When Mg3Au in P-3c1 is calculated with r²SCAN, the total magnetic moment per formula unit is 0.00 Bohr magnetons.
We ran r²SCAN on CdAl₂O₄ in Pnma and found that its total magnetic moment per formula unit is 0.00 Bohr magnetons.
When NdGa₆ in P4/nbm is calculated with r2SCAN+rVV10 (remark: 4f moments left out), the total magnetic moment per formula unit is 0.00 Bohr magnetons.
We ran r²SCAN on Hf₃Co₈Pd in R3m and found that its total magnetic moment per formula unit is 10.39 Bohr magnetons.
When La2Ti2O7 in Fd-3m is calculated with LDA, the total magnetic moment per formula unit is 0.00 Bohr magnetons.
When K₂Ni₂CoF₉ in P4/nmm is calculated with r2SCAN+U, the total magnetic moment per formula unit is 0.00 Bohr magnetons.
We ran HSE06 on DyNiAl2 in Cmcm (remark: other calculations of this phase find no net moment) and found that its total magnetic moment per formula unit is 5.22 Bohr magnetons.
We ran r²SCAN on Co₂NiZn in Pmma (remark: the magnetic order is undecided) and found that its total magnetic moment per formula unit is 3.82 Bohr magnetons.